According to r2SCAN, copper chromium disulfide (R$\bar{3}$m) has a total spin moment of 0.00 μB/formula unit.
At the r2SCAN level, Mg$_{6}$AgGa$_{3}$ (P2$_{1}$/m) shows a total spin moment of 0.00 μB/formula unit.
According to PBE, Ho$_{2}$TmNbO$_{7}$ (Cm) (remark: 4f moments left out) has a total spin moment of 0.00 μB/formula unit.
At the r2SCAN level, LiTa$_{2}$N$_{3}$ (Pmmn) shows a total spin moment of 0.00 μB/formula unit.
According to r²SCAN+rVV10, CuTaO$_{3}$ (C2/m) has a total spin moment of 0.00 μB/formula unit.
At the r2SCAN level, FeGa$_{5}$ (I4/mcm) shows a total spin moment of 1.63 μB/formula unit.
At the rev-vdW-DF2 level, B4COCl6 (Pnma) shows a total spin moment of 0.00 μB/formula unit.
According to r2SCAN, Ru$_{3}$Au$_{5}$ (Pmn2$_{1}$) has a total spin moment of 0.00 μB/formula unit.
At the r2SCAN level, gold monochloride (Ibam) shows a total spin moment of 0.00 μB/formula unit.
According to r2SCAN, SnGe$_{2}$ (Imm2) has a total spin moment of 0.00 μB/formula unit.
At the r2SCAN level, Mg$_{14}$InBi (P$\bar{6}$m2) shows a total spin moment of 0.00 μB/formula unit.
At the optB86b-vdW level, niobium tetrabromide (C2/m) shows a total spin moment of 0.00 μB/formula unit.
At the HSE06 level, Al$_{3}$PS$_{3}$ (Pmm2) shows a total spin moment of 0.00 μB/formula unit.
According to r²SCAN+rVV10, VOI2Br (C2/m) has a total spin moment of 0.38 μB/formula unit.
According to r2SCAN, W2Cr3Mn (R-3m) has a total spin moment of 0.00 μB/formula unit.
According to r²SCAN+rVV10, CsHgScI$_{6}$ (F$\bar{4}$3m) has a total spin moment of 0.00 μB/formula unit.
According to r²SCAN+rVV10, Bi$_{2}$ZrSnS$_{6}$ (Cm) has a total spin moment of 0.00 μB/formula unit.
At the r2SCAN level, Sc$_{11}$Rh$_{4}$Al$_{9}$ (Cmmm) shows a total spin moment of 0.00 μB/formula unit.
At the r2SCAN level, Ag2BeGeO4 (I-4) shows a total spin moment of 0.00 μB/formula unit.
According to HSE06, Be$_{2}$AlPSe$_{2}$ (Cmc2$_{1}$) has a total spin moment of 0.00 μB/formula unit.
At the r2SCAN level, Na$_{2}$Hg(HF$_{2}$)F$_{4}$ (Pnnm) shows a total spin moment of 1.0 μB/formula unit.
According to r2SCAN, GeSi3H4 (Pm) has a total spin moment of 0.00 μB/formula unit.
At the PBEsol level, PuTe (Pm-3m) shows a total spin moment of 5.92 μB/formula unit.
At the r2SCAN level, Ba$_{2}$SrAl$_{2}$N$_{4}$ (P2/c) shows a total spin moment of 0.00 μB/formula unit.
At the r²SCAN+rVV10 level, V$_{3}$CrSe$_{8}$ (R$\bar{3}$m) shows a total spin moment of 5.45 μB/formula unit.
According to r2SCAN, Al2CS (Pmc21) has a total spin moment of 0.00 μB/formula unit.
According to HSE06, Au2CoSn (F-43m) (remark: another spin order may be lower) has a total spin moment of 1.94 μB/formula unit.
At the PBE+U level, K$_{3}$GdP$_{2}$O$_{8}$ (P2$_{1}$/m) shows a total spin moment of 7.0 μB/formula unit.
According to r2SCAN, Li$_{7}$Zn$_{4}$InSi$_{4}$S$_{16}$ (P2) has a total spin moment of 0.00 μB/formula unit.
According to BLYP, Sc$_{2}$MnAgC (P4/mmm) has a total spin moment of 0.00 μB/formula unit.
At the r2SCAN level, CuNi$_{4}$O$_{8}$ (Cm) shows a total spin moment of 0.00 μB/formula unit.
At the r2SCAN level, Y$_{2}$In$_{3}$N$_{5}$ (R$\bar{3}$m) shows a total spin moment of 0.00 μB/formula unit.